Calculations on MgZn3GaAsSe4 (#160) (start: r²SCAN, carriers: electrons) with G0W0@r2SCAN, with spin-orbit coupling where it matters, at 300 K yield a G0W0 electron density-of-states effective mass of 0.12 mₑ.
Calculations on Te4As3PI4 (P3m1) with r2SCAN+rVV10 (remark: doubtful: it includes the strain energy of another functional's geometry) yield a formation energy referenced to the P3m1 phases of TeAsI and TePI of -0.9 meV per atom.
With r²SCAN, we obtain for Rb2Na(O2)4 (C2/m) a 4p-projected electron count per Rb site in the occupied bands of 6.0, a centre of gravity of the occupied Rb 4p states with respect to the Fermi energy of -10.83 eV, a 2p-projected electron count per O site in the occupied bands of 4.1 and a centre of gravity of the occupied O 2p states with respect to the Fermi energy of -5.24 eV.
Calculations on Ibam Ba2ZnAs2(010) on Fm-3m SrTe(100) with r2SCAN+rVV10 yield a work of separation W_sep of 0.763 J/m², a shortest nearest-neighbor distance across the interface of 3.37 Å and an interfacial dipole of -0.844 eV.
Calculations on Cu2Co3O8 (#2) with HSE06 yield a calculated minimum direct band gap of 0.79 eV.
Calculations on Nb2Ag (I4/mcm) with PET-OMat-S (machine-learned potential) yield a lowest zone-center optical phonon frequency (negative if imaginary) of 36.98 cm-1.
Calculations on Y2CuSn (#11) with r²SCAN yield a nearest-neighbour bond length d(Cu–Sn) of 2.75 Å and a nearest-neighbour bond length d(Y–Cu) of 2.97 Å.
Calculations on BaTiF6 (Fm-3m) with PET-MAD-S 1.6 (machine-learned potential) yield a lowest zone-center optical phonon frequency (negative if imaginary) of -52.51 cm-1.
Calculations on MgCoCrO4 (#74) with r2SCAN+U yield an E_form of -2.19 eV per atom.
Calculations on RbBrF (#139) with r²SCAN yield a low-frequency dielectric constant of 8.1.
Calculations on C6H4AgN3O3 (#2) with HSE06 yield a calculated VBM–CBM gap of 3.27 eV.
With r²SCAN, we obtain for Na2Sc2Sb2O (I4/mmm) a Sc 3d partial density of states at the Fermi level per eV per Sc atom of 0.050, a Sb 5s partial density of states at the Fermi level per eV per Sb atom of 0.00, a Sb 5p partial density of states at the Fermi level per eV per Sb atom of 0.10 and an O 2p partial density of states at the Fermi level per eV per O atom of 0.009.